Computed values

Compound, Symmetry, Functional, Result
Nb₁₂P₇, "P6̄, hexagonal", r2SCAN meta-GGA, unscreened plasma energy of free electrons 1.49 eV; least unscreened plasma energy over polarisations 1.30 eV; lowest plasmon 21.17 eV; plasmonic quality −ε1/ε2 at 633 nm 0.03; sunlight absorbed by an opaque piece 39 %; daylight through a 10 nm film 17 %
EuPaP₂, "R3̄m, rhombohedral", r2SCAN meta-GGA, unscreened plasma energy of free electrons 1.87 eV; least unscreened plasma energy over polarisations 1.79 eV; lowest plasmon 12.48 eV; sunlight absorbed by an opaque piece 60 %; daylight through a 10 nm film 34 %; width of hyperbolic range 0.00 eV
Ir₂HfSi, "Cmcm, orthorhombic", r2SCAN meta-GGA, unscreened plasma energy of free electrons 3.34 eV; least unscreened plasma energy over polarisations 2.43 eV; lowest plasmon 22.95 eV; sunlight absorbed by an opaque piece 48 %; daylight through a 10 nm film 23 %; width of hyperbolic range 0.00 eV
Y₄MgAg₂Au, "R3̄m, rhombohedral", r2SCAN meta-GGA, unscreened plasma energy of free electrons 3.68 eV; least unscreened plasma energy over polarisations 3.38 eV; lowest plasmon 11.36 eV; plasmonic quality −ε1/ε2 at 633 nm 0.22; sunlight absorbed by an opaque piece 42 %; daylight through a 10 nm film 39 %
SrLaNi2Sb2, P-3m1, r2SCAN meta-GGA, unscreened plasma energy of free electrons 3.04 eV; least unscreened plasma energy over polarisations 0.40 eV; lowest plasmon 12.67 eV; plasmonic quality −ε1/ε2 at 633 nm 0.03; sunlight absorbed by an opaque piece 55 %; daylight through a 10 nm film 49 %
BiSn₄Te₅, "I4/m, tetragonal", r²SCAN+rVV10, unscreened plasma energy of free electrons 4.05 eV; lowest plasmon 5.51 eV; plasmonic quality −ε1/ε2 at 633 nm 0.76; sunlight absorbed by an opaque piece 29 %; daylight through a 10 nm film 14 %; width of hyperbolic range 0.00 eV
YPdCuGa₂, "I4̄m2, tetragonal", r2SCAN meta-GGA, unscreened plasma energy of free electrons 5.97 eV; lowest plasmon 13.94 eV; plasmonic quality −ε1/ε2 at 633 nm 1.8; sunlight absorbed by an opaque piece 30 %; daylight through a 10 nm film 55 %; width of hyperbolic range 0.00 eV
BaMg₂Au₂Sn₂, "R3̄m, rhombohedral", r2SCAN meta-GGA, unscreened plasma energy of free electrons 4.06 eV; least unscreened plasma energy over polarisations 3.11 eV; lowest plasmon 11.23 eV; sunlight absorbed by an opaque piece 52 %; daylight through a 10 nm film 27 %; width of hyperbolic range 0.00 eV
LuCo₆Ge₆, "P6/mmm, hexagonal", r2SCAN meta-GGA, unscreened plasma energy of free electrons 2.33 eV; lowest plasmon 19.07 eV; sunlight absorbed by an opaque piece 47 %; daylight through a 10 nm film 27 %; mean interband ε2 from 800 to 2500 nm 42
Pd₂B, "Pnnm, orthorhombic", r2SCAN meta-GGA, unscreened plasma energy of free electrons 5.82 eV; least unscreened plasma energy over polarisations 4.15 eV; lowest plasmon 20.27 eV; sunlight absorbed by an opaque piece 46 %; daylight through a 10 nm film 32 %; width of hyperbolic range 0.00 eV
Y₂TiIr₄Ga₃, "P4̄m2, tetragonal", r2SCAN meta-GGA, unscreened plasma energy of free electrons 3.14 eV; least unscreened plasma energy over polarisations 2.23 eV; lowest plasmon 14.82 eV; sunlight absorbed by an opaque piece 46 %; daylight through a 10 nm film 24 %; width of hyperbolic range 0.00 eV
PdAg₁₂Au₃, "P4/mmm, tetragonal", r2SCAN meta-GGA, unscreened plasma energy of free electrons 7.12 eV; plasmonic quality −ε1/ε2 at 633 nm 3.7; sunlight absorbed by an opaque piece 16 %; daylight through a 10 nm film 53 %; width of hyperbolic range 0.00 eV; mean interband ε2 from 800 to 2500 nm 21